1. TlHg (space group Pm-3m, cubic): r2SCAN bulk modulus K 31 GPa
2. HgK2Se2 (space group C2/m, monoclinic): r2SCAN+rVV10 bulk modulus K 15 GPa
3. VCsHP3O10 (space group C2/c, monoclinic): r2SCAN+U bulk modulus K 56 GPa
4. Zn5Cu2Rh (space group I4/mmm, tetragonal): r2SCAN bulk modulus K 143 GPa